Simulation summary

LaNi₂(111) on CaF₂(111) | r2SCAN+rVV10 with HSE06 band edges (remark: this method failed a lab check: a barrier's change between two metals on one substrate) | electron injection barrier: 2.28 eV | hole injection barrier: 7.21 eV
Rh₂Si contact to Si(100), with interfacial S | r2SCAN with HSE06 band edges (remark: this method failed its lab check) | electron injection barrier: 0.46 eV | hole injection barrier: 0.66 eV
NbRu(101) on HfS₂(0001) | r2SCAN+rVV10 with HSE06 band edges (remark: this method failed a lab check: a barrier's change between two metals on one substrate) | electron injection barrier: 0.21 eV | hole injection barrier: 1.63 eV
YAg(110) on InGaZnO₄(112̄0) | r2SCAN+rVV10 with HSE06 band edges (remark: this method failed a lab check: a barrier's change between two metals on one substrate) | electron injection barrier: -0.226 eV | hole injection barrier: 3.21 eV
TiNi3 on GaP(001) | r2SCAN with HSE06 band edges (remark: this method failed its lab check) | electron injection barrier: 1.18 eV | hole injection barrier: 1.05 eV
Nb₂Se(001) on Ge₂As₂Te₅(0001) | r2SCAN+rVV10 with HSE06 band edges (remark: this method failed a lab check: a barrier's change between two metals on one substrate) | electron injection barrier: 0.01 eV | hole injection barrier: 0.44 eV
ScNi₅ contact to c-BN(001) | r2SCAN with HSE06 band edges (remark: this method failed its lab check) | electron injection barrier: 3.13 eV | hole injection barrier: 2.65 eV
Au(111) in contact with YF₃(001) | r2SCAN+rVV10 with HSE06 band edges | electron injection barrier: 5.30 eV
AlB2-type YSi₂(101̄1) on AlInN₂(010) [wurtzite (10-10)] | r2SCAN+rVV10 with HSE06 band edges (remark: this method failed a lab check: a barrier's change between two metals on one substrate) | electron injection barrier: 0.350 eV | hole injection barrier: 2.16 eV
WB(001) on In₄Sn₃O₁₂(011̄) | r2SCAN+rVV10 with HSE06 band edges (remark: this method failed a lab check: a barrier's change between two metals on one substrate) | electron injection barrier: -0.00443 eV | hole injection barrier: 2.78 eV
NiSb2 on c-BN(001) | r2SCAN with HSE06 band edges (remark: this method failed its lab check) | electron injection barrier: 2.57 eV | hole injection barrier: 3.21 eV
amorphous Mg0.6Zr0.4O1.4 on monolayer MoS2 | r2SCAN with hybrid band edges (remark: a learned potential made the glass; this method failed its lab check) | ΔEc (Mg₀.₆Zr₀.₄O₁.₄ relative to MoS₂): 2.899 eV | ΔEv (MoS₂ relative to Mg₀.₆Zr₀.₄O₁.₄): 1.03 eV
ZrNi contact to GaN(101̄0) | r2SCAN with HSE06 band edges (remark: this method failed its lab check) | electron injection barrier: 0.78 eV | hole injection barrier: 2.37 eV
Sr contact to InAs(110) | r2SCAN with HSE06 band edges (remark: this method failed a lab check: a barrier's change between two contacts on one III–V crystal; this method failed a lab check: a barrier's change between two nitrides or other such compounds on Si or Ge) | electron injection barrier: -0.67 eV | hole injection barrier: 0.92 eV
TiSe contact to 6H-SiC(0001̄) | r2SCAN with HSE06 band edges (remark: this method failed its lab check) | electron injection barrier: 1.63 eV | hole injection barrier: 1.28 eV
Fm-3m Co2MnSi(110) on R-3 TiNb3O6(10-11) | r2SCAN+rVV10 with HSE06 band edges (remark: this method failed a lab check: a barrier's change between two metals on one substrate) | electron injection barrier: 0.728 eV | hole injection barrier: 0.620 eV
NiSi₂ contact to InGaAs₂(001) | r2SCAN with HSE06 band edges (remark: this method failed a lab check: a barrier's change between two contacts on one III–V crystal; this method failed a lab check: a barrier's change between two nitrides or other such compounds on Si or Ge) | electron injection barrier: -0.02 eV | hole injection barrier: 0.54 eV
P63/mmc Mg(10-10) on Pmn21 Cu2HgSiSe4(110) | r2SCAN+rVV10 with HSE06 band edges (remark: this method failed a lab check: a barrier's change between two metals on one substrate) | electron injection barrier: -0.10 eV | hole injection barrier: 1.14 eV
Na(110) on CuAlSe₂(101) | r2SCAN+rVV10 with HSE06 band edges (remark: this method failed a lab check: a barrier's change between two metals on one substrate) | electron injection barrier: 0.481 eV | hole injection barrier: 1.83 eV
Bi(0001) in contact with ZrSiO₄(101) | r2SCAN+rVV10 with HSE06 band edges | electron injection barrier: 3.35 eV
ErSb(100) on SrPo(100) | r2SCAN+rVV10 with HSE06 band edges (remark: this method failed a lab check: a barrier's change between two metals on one substrate; 4f levels left out) | electron injection barrier: 1.24 eV
HfSi contact to SiGe(100) | r2SCAN with HSE06 band edges | electron injection barrier: 0.62 eV | hole injection barrier: 0.42 eV
Rh₂Si contact to SiGe(110) | r2SCAN with HSE06 band edges | electron injection barrier: 0.536 eV | hole injection barrier: 0.499 eV
CuAl(001) on Ba₂PbO₄(001) | r2SCAN+rVV10 with HSE06 band edges (remark: this method failed a lab check: a barrier's change between two metals on one substrate) | electron injection barrier: -0.157 eV | hole injection barrier: 2.57 eV